r2SCAN predicts that CaMnSi [Pnma] has a volume of the unit cell of 243.8 Å³ and a number of formula units Z of 4. MACE-MPA-0 (machine-learned potential) predicts that RuTi3Al4 [P4/mmm] has a volume of the unit cell of 123.5 Å³, a number of formula units Z of 1 and a volume per atom of 15.44 Å³. GFN1-xTB (tight binding) gives zinc-blende GaP [F-43m] a volume of the unit cell (8 atoms) of 180.3 Å³. r2SCAN+rVV10 predicts that CeTh2H6 (cerium thorium hydride) [I4/mmm] has a volume of the unit cell of 246.6 Å³ and a number of formula units Z of 2. PET-MAD-S 1.6 (machine-learned potential) predicts that NbPd$_{2}$Pt [I4/mmm] has a volume of the unit cell (Z = 2) of 123.7 Å³ and a volume per atom of 15.46 Å³. r2SCAN gives Ca$_{3}$Ga$_{2}$Si$_{3}$ [Cmcm] a volume of the unit cell (32 atoms) of 706.6 Å³. rev-vdW-DF2 predicts that CdO (cadmium monoxide) [Fm$\bar{3}$m] has a volume of the unit cell (8 atoms) of 106.7 Å³. PBEsol gives HMgN [Ama2] a volume of the unit cell (Z = 4) of 114.1 Å³. r2SCAN predicts that AgInTe2 [I-42d] has a volume of the unit cell of 545.5 Å³ and a number of atoms in the cell of 16. PET-OMat-S (machine-learned potential) gives Na6SiS [P-6m2] a volume of the unit cell of 205.3 Å³ and a number of formula units Z of 1. MACE-MPA-0 (machine-learned potential) gives ordered Cd$_{0.75}$Zn$_{0.25}$S$_{0.5}$Se$_{0.5}$ [R$\bar{3}$m] a volume of the unit cell (hexagonal axes, 24 atoms) of 507.5 Å³ and a volume per atom of 21.15 Å³. HSE06+D3 gives Al$_{6}$SSe$_{5}$ [P3m1] a volume of the unit cell (12 atoms) of 296.6 Å³. SevenNet-l3i5 (machine-learned potential) predicts that FeLa$_{2}$MnO$_{6}$ [R$\bar{3}$] has a volume of the unit cell (hexagonal axes) of 374.8 Å³ and a number of atoms in the cell of 30. revTPSS gives Sr2CaZn3 [P4/mmm] a volume of the unit cell (Z = 1) of 154.8 Å³. HSE06 gives LiYbO2 [R-3m] a volume of the unit cell (hexagonal axes) of 137.5 Å³, a number of atoms in the cell of 12 and a volume per atom of 11.46 Å³. HSEsol gives Ge2Si7C [R3m] a volume of the unit cell (hexagonal axes) of 548.6 Å³ and a number of atoms in the cell of 30. r2SCAN+rVV10 gives Mn3FeS6 [P1] a volume of the unit cell of 193.7 Å³ and a number of atoms in the cell of 10. HSE06 predicts that YAP (yttrium monoaluminate) has a volume of the unit cell of 202.6 Å³, a number of formula units Z of 4 and a volume per atom of 10.13 Å³. r2SCAN gives wadeite-type K$_{2}$O$_{9}$Si$_{3}$Sn a volume of the unit cell of 411.0 Å³, a number of atoms in the cell of 30 and a volume per atom of 13.70 Å³. r2SCAN+rVV10 gives ZnGaSe2 [Pnnm] a volume of the unit cell of 385.8 Å³ and a number of atoms in the cell of 16. vdW-DF2 predicts that ZrRuCoAl [F-43m] has a volume of the unit cell of 250.2 Å³ and a number of atoms in the cell of 16. PBE gives Ni2ZrAl [Fm-3m] a volume of the unit cell of 230.2 Å³, a number of formula units Z of 4 and a volume per atom of 14.39 Å³. PET-OMat-S+D3(BJ) (machine-learned potential) predicts that ordered In$_{0.75}$Al$_{0.25}$As [R3m] has a volume of the unit cell (hexagonal axes) of 648.8 Å³ and a number of atoms in the cell of 24. PBEsol gives ordered GaSb$_{0.25}$As$_{0.75}$ [P$\bar{4}$3m] a volume of the unit cell (8 atoms) of 192.9 Å³ and a volume per atom of 24.11 Å³.